Calculated properties

We ran DD-r²SCANH+SOC on Al4O4I3Br in Cm and found that its calculated bandgap energy is 3.33 eV.
When K$_2$Hg$_3$F$_8$ in #12 is calculated with HSE06, the calculated bandgap energy is 3.76 eV.
We ran HSE06 on K$_2$GeCl$_4$F$_2$ in #12 and found that its calculated bandgap energy is 4.56 eV.
When Ba$_2$MgZnGe$_2$ in #115 is calculated with HSE12+SOC, the calculated bandgap energy is 0.00 eV.
We ran r²SCAN on beta-SrUO$_4$ and found that its calculated bandgap energy is 2.34 eV.
When scheelite-type SrMoO$_4$ in #88 (on the r2SCAN structure) is calculated with G0W0@HSE06, the calculated bandgap energy is 6.58 eV.
When HfMnZn$_2$ in #4 is calculated with r²SCAN, the calculated bandgap energy is 0.00 eV.
When Cs2MoI6 in P-3m1 is calculated with AM05, the calculated bandgap energy is 0.00 eV.
When PuIr$_4$B$_4$ in #86 is calculated with r²SCAN, the calculated bandgap energy is 0.00 eV.
When C$_5$H$_{10}$N$_2$Te$_2$ in #15 is calculated with HSE06+D3, the calculated bandgap energy is 2.33 eV.
When Ag$_2$MoO$_5$ in #15 is calculated with HSE06, the calculated bandgap energy is 0.97 eV.
When TiIr$_5$ in #65 is calculated with LDA (VWN), the calculated bandgap energy is 0.00 eV.